Formula	Symmetry	System	Functional	Result	experimental value
fcc lanthanum	Fm-3m, No. 225	-	PET-OMAD-S (machine-learned potential)	shear modulus (VRH average) 1.61 GPa; Young's modulus (Voigt–Reuss–Hill average) 4.74 GPa; second-order elastic constant C11 30.51 GPa; second-order elastic constant C12 26.46 GPa; second-order elastic constant C44 1.39 GPa; Poisson's ratio from the Hill-averaged bulk and shear moduli 0.472	C11 = 34.5 GPa (fcc, single crystal, 298 K, metastable fcc phase), C12 = 20.4 GPa (fcc, single crystal, 298 K, metastable fcc phase), C44 = 18 GPa (fcc, single crystal, 298 K, metastable fcc phase), Poisson's ratio = 0.28 (fcc, polycrystal, derived from measured elastic moduli); La (dhcp, P63/mmc): shear modulus = 14.9 GPa; La (hexagonal, P63/mmc): Young's modulus = 38.4 GPa (298 K)
Janus SnSSe	P3m1	sheet, 3 layers	r2SCAN+D3(BJ)	cleavage energy Ecl 0.31 J/m^2	-
trigonal GaBPSb	P3m1, No. 156	+3% biaxial strain in the (0001) plane	PBEsol on HSE06 bands with spin–orbit coupling	one-third of the trace of the electron mobility tensor at room temperature 785.4 cm²/(V s); mean electron mobility in the plane of strain at room temperature 1120 cm²/(V s); 300 K electron mobility, perpendicular to the plane of strain 116.5 cm²/(V s); direction-averaged hole drift mobility at room temperature 1519 cm²/(V s); mean mobility of holes parallel to the strained plane at room temperature 1942 cm²/(V s); out-of-plane hole mobility at room temperature (normal to the strain plane) 672.0 cm²/(V s)	-
cubic ordered K0.25Li0.75Br	Pm-3m, No. 221	-	PBE	atomic volume 26.5 Å³/atom	-
cubic Tl2TeCl6	Fm-3m, No. 225	-	HISS	calculated bandgap energy Eg from HISS 3.39 eV; calculated difference between the lowest direct and fundamental band gaps (E_dir − Eg) in HISS 0.27 eV	-
tetragonal CaCe2Os3Si3	P4/nmm, No. 129	-	r2SCAN	calculated band gap Eg 0.00 eV	-
InSbTe3	-	sheet, -1.5% biaxial strain in its plane	PET-OMat-S (machine-learned potential)	total energy per atom referenced to zero strain 3.341 meV atom⁻¹; mean normal membrane stress (tension positive) -1.132 N/m	-
SrAuIn2	Cmcm	-	r2SCAN	ρph(300 K) along the best-conducting direction (r2SCAN) 19.43 uOhm cm; resistivity anisotropy ρ_max/ρ_min (r2SCAN) 1.37; r2SCAN electron-phonon resistivity at 77 K in the Ziman approximation 4.95 uOhm cm; temperature coefficient of the phonon-limited resistivity at room temperature in r2SCAN 0.342 % per K; Drude momentum relaxation time at room temperature calculated with r²SCAN 12.7 fs; r2SCAN plasma frequency 4.10 eV	-